First-principles data

| formula | symmetry | system | method | conduction band minimum below the vacuum level [eV] |
|---|---|---|---|---|
| BaCaSn | Pnma, orthorhombic | (001) surface plane, outermost layer Ba, subsurface Sn, from the bulk band edges | HSE06 | 1.87 |
| TiSn₉O₂₀ | C2/m, monoclinic | (11-1) surface plane, outermost layer 5 O, subsurface 5 Sn, from the bulk band edges | HSE06 | 5.99 |
| mercury(II) cyanamide | P2₁/c, monoclinic | (001) surface plane, outermost layer N, subsurface N and C, from the bulk band edges | HSE06 | 2.48 |
| Ca2MnWO6 | P21/c | (010) surface, ending in O over O, from the bulk band edges | r2SCAN+U | 3.24 |